Computed values

chalcopyrite CdGeAs2 / r2SCAN+rVV10 / theoretical density 5.58 g/cc / energy relative to the most stable decomposition products -15 meV/atom / crystal binding energy relative to isolated atoms 3.01 eV atom⁻¹; vs expt.: density 5.6 g/cm³ (chalcopyrite, 298 K, crystalline)
TaZn5 (space group #189) / r2SCAN / theoretical density 9.632 g/cc / average nearest-neighbor distance 2.584 Å / lattice parameter a 5.004 Å / c-axis length 4.038 Å / ⟨dNN⟩ (Zn site, 12-fold coordination) 2.751 Å
non-crystalline Ge29Si24Sb16Te31 / r2SCAN+rVV10 (remark: a learned potential made the glass) / mass per unit volume 4.99 g/cc
Zr5InPb3 (space group #193) / r2SCAN / theoretical density 9.59 g/cc / energy relative to the most stable decomposition products -17 meV/atom / crystal binding energy relative to isolated atoms 4.78 eV atom⁻¹ / DOS at EF 0.58 per eV per atom